Calculated properties

Crystal & Space group & Theory & Frequency-pressure slope of the highest phonon mode [cm-1/GPa] & Grueneisen coefficient of the highest-lying vibrational mode & Lowest Grüneisen parameter among modes from 50 cm-1 upward & Bulk modulus (K) [GPa] \\
\hline
Au2Al & Pnma & r2SCAN & 3.7 & 1.61 & 1.5 & 136 \\
MgCu4Sn & F-43m & r2SCAN & 5.8 & 2.18 & 0.9 & 116 \\
monoclinic Ag2ZnSiO4 & Pc, monoclinic & r2SCAN & 6.4 & 0.76 & -0.1 & 109 \\
orthorhombic Ca3Ga5 & Cmcm, orthorhombic & r2SCAN & 6.0 & 1.46 & 0.7 & 53 \\
cubic V3Ga2N & P4132, cubic & r2SCAN & 5.1 & 1.78 & 1.2 & 214 \\
orthorhombic BaIrIn4 & Pmma, orthorhombic & r2SCAN & 3.9 & 0.90 & 0.9 & 54 \\
CoSO4 & Pnma & r²SCAN+U & 6.1 & 0.41 & -0.9 & 81 \\